Calculated properties

r²SCAN+rVV10 run on Pnma GdScO3(110) covered by R-3c Fe2O3(01-12) finished: work of separation = 1.96 J/m², shortest distance across = 1.85 Å, interface dipole = 1.30 eV